DFT results

At the ensemble Monte Carlo (on r2SCAN's valleys corrected by HSE06, with an input set by hand) level, Cu₂SiSe₃ (space group Cc, #9) (bands: hse06, direction: fastest, kelvin: 300, field: 20, length: 50, mass: 0.25) (remark: with an input chosen by hand) shows a peak drift velocity v_p of electrons of 0.95 10⁷ cm/s, an applied field needed to bring electrons to 90% of their highest drift velocity of 21 kV/cm, a (v_peak − v_d(2E_peak))/v_peak for electrons of 18 %, an electron v_d (20 kV/cm) of 0.824 10⁷ cm/s, an electron ⟨E⟩ at 20 kV/cm of 0.077 eV and a mean electron velocity over the first 50 nm of travel (E = 20 kV/cm) of 0.71 10⁷ cm/s.